First-principles data

Calculations on triclinic Ag₂GeAsSe₄ (#1) with r2SCAN meta-GGA yield a reflectance (450 nm) of 44 %, a reflectance (550 nm) of 44 %, a reflectance (633 nm) of 42 % and a reflectance (650 nm) of 41 %.
Calculations on tetragonal Hf₁₂InAl₃ (#123) with r2SCAN meta-GGA yield a reflectance (450 nm) of 54 %, a reflectance (550 nm) of 61 %, a reflectance (633 nm) of 60 % and a reflectance (650 nm) of 58 %.